First-principles data

| crystal | symmetry | case | method | result |
|---|---|---|---|---|
| Ru4NiPt3Al8 | I4/mmm | - | DFT-r2SCAN | unit cell dimension a 8.323 angstrom; c lattice constant 6.159 angstrom; theoretical density 9.841 g/cc; ⟨dNN⟩ 2.559 angstrom |
| GeTeSe | P1 | - | r²SCAN+rVV10 | stiffness coefficient c11 91.7 GPa; stiffness coefficient c12 12.5 GPa; stiffness coefficient c13 9.1 GPa; stiffness coefficient c22 68.9 GPa; stiffness coefficient c23 6.4 GPa; stiffness coefficient c33 19.7 GPa |
| wurtzite ZnTe | - | Co replacing Zn, under the most favorable growth conditions for the defect | r²SCAN+rVV10 with HSE06 band edges | formation energy E_f of the defect with charge 0 for a Fermi level at the top of the valence band 0.41 eV; formation energy E_f of the defect with charge -1 for a Fermi level at the top of the valence band 1.76 eV; formation energy E_f of the defect with charge -2 for a Fermi level at the top of the valence band 4.72 eV |
| MgCdO2 | R3m | - | DFT-r2SCAN | effective mass of electrons 0.24 m0 |